First-principles data

DFT (r2SCAN) gives EuAuGe (space group Imm2) an energy above hull of 0.0 meV/atom, a cohesive energy of 3.97 eV/atom, a states at Fermi level of 0.45 per eV per atom, an unenhanced Sommerfeld coefficient of 3.21 mJ/(mol K²), a density of 10.49 g/cm³ and a formation energy with spin-orbit coupling of -0.830 eV/atom.
DFT (r2SCAN) gives Sc5ZrIn6 (space group Immm) an energy above hull of 6 meV/atom, a cohesive energy of 3.88 eV/atom, a states at Fermi level of 0.54 per eV per atom, an unenhanced Sommerfeld coefficient of 15.1 mJ/(mol K²) and a density of 6.26 g/cm³.
DFT (r2SCAN) predicts that Pt4Cu3 (space group #12) has an energy above hull of 45 meV/atom, a cohesive energy of 5.04 eV/atom, a states at Fermi level of 0.63 per eV per atom, an unenhanced Sommerfeld coefficient of 10.36 mJ/(mol K²), a density of 16.71 g/cm³ and a formation energy with spin-orbit coupling of -0.117 eV/atom.
DFT (r2SCAN) predicts that BaSrMg2Ge2 (space group #99) has an energy above hull of 8 meV/atom, a cohesive energy of 3.14 eV/atom, a states at Fermi level of 0.05 per eV per atom, an unenhanced Sommerfeld coefficient of 0.72 mJ/(mol K²) and a density of 4.20 g/cm³.
DFT (r2SCAN) gives ZrTi2NiPd3As4 (space group #6) an energy above hull of 13 meV/atom, a cohesive energy of 4.76 eV/atom, a states at Fermi level of 0.16 per eV per atom, an unenhanced Sommerfeld coefficient of 4.2 mJ/(mol K²) and a density of 7.82 g/cm³.
DFT (r2SCAN) predicts that Gd3Al2 (space group #136) has an energy above hull of 0.0 meV/atom, a cohesive energy of 4.26 eV/atom, a states at Fermi level of 0.52 per eV per atom, an unenhanced Sommerfeld coefficient of 6.15 mJ/(mol K²) and a density of 6.58 g/cm³. Experiment gives Gd3Al2 (phase not stated) a density of 6.549 g/cm³ (X-ray density).
DFT (r2SCAN) gives BaLaPd2P2 (space group #164) an energy above hull of 0.0 meV/atom, a cohesive energy of 4.78 eV/atom, a states at Fermi level of 0.24 per eV per atom, an unenhanced Sommerfeld coefficient of 3.42 mJ/(mol K²) and a density of 6.70 g/cm³.
DFT (r2SCAN) predicts that CaLa5S8 (space group I-4) has an energy above hull of 21 meV/atom, a cohesive energy of 5.72 eV/atom, a states at Fermi level of 0.53 per eV per atom, an unenhanced Sommerfeld coefficient of 17.6 mJ/(mol K²) and a density of 4.94 g/cm³.
DFT (r2SCAN) predicts that Au6In2Sn (space group C2/m) has an energy above hull of 39 meV/atom, a cohesive energy of 3.30 eV/atom, a states at Fermi level of 0.29 per eV per atom, an unenhanced Sommerfeld coefficient of 6.12 mJ/(mol K²), a density of 14.09 g/cm³ and a formation energy with spin-orbit coupling of -0.113 eV/atom.
DFT (r2SCAN) predicts that TiNb4Sn (space group #65) has an energy above hull of 49 meV/atom, a cohesive energy of 5.76 eV/atom, a states at Fermi level of 0.68 per eV per atom, an unenhanced Sommerfeld coefficient of 9.54 mJ/(mol K²), a density of 8.11 g/cm³ and a formation energy with spin-orbit coupling of -0.149 eV/atom.
DFT (r2SCAN) predicts that BaYSn3 (space group Cmcm) has an energy above hull of 86 meV/atom, a cohesive energy of 3.86 eV/atom, a states at Fermi level of 0.46 per eV per atom, an unenhanced Sommerfeld coefficient of 5.40 mJ/(mol K²), a density of 5.91 g/cm³ and a formation energy with spin-orbit coupling of -0.676 eV/atom.
DFT (r2SCAN) gives Y3IrPtIn3 (space group P-6) an energy above hull of 26 meV/atom, a cohesive energy of 4.92 eV/atom, a states at Fermi level of 0.54 per eV per atom, an unenhanced Sommerfeld coefficient of 10.16 mJ/(mol K²), a density of 8.96 g/cm³ and a formation energy with spin-orbit coupling of -0.865 eV/atom.
DFT (r2SCAN) gives PtCu2Zn4 (space group #139) an energy above hull of 67 meV/atom, a cohesive energy of 2.99 eV/atom, a states at Fermi level of 0.25 per eV per atom, an unenhanced Sommerfeld coefficient of 4.13 mJ/(mol K²), a density of 9.54 g/cm³ and a formation energy with spin-orbit coupling of -0.216 eV/atom.
DFT (r2SCAN) gives Y2Rh5GeB2 (space group #127) an energy above hull of 17 meV/atom, a cohesive energy of 6.01 eV/atom, a states at Fermi level of 0.19 per eV per atom, an unenhanced Sommerfeld coefficient of 4.5 mJ/(mol K²) and a density of 9.24 g/cm³.
DFT (r2SCAN) predicts that eta-carbide W6Fe6C has an energy above hull of 76 meV/atom, a cohesive energy of 6.37 eV/atom, a states at Fermi level of 0.59 per eV per atom, an unenhanced Sommerfeld coefficient of 18.1 mJ/(mol K²), a density of 14.4 g/cm³ and a formation energy with spin-orbit coupling of 0.056 eV/atom.
DFT (r2SCAN) predicts that Hf6PdGe2 (space group P-62m) has an energy above hull of 89 meV/atom, a cohesive energy of 6.12 eV/atom, a states at Fermi level of 0.71 per eV per atom, an unenhanced Sommerfeld coefficient of 15.03 mJ/(mol K²), a density of 12.47 g/cm³ and a formation energy with spin-orbit coupling of -0.563 eV/atom.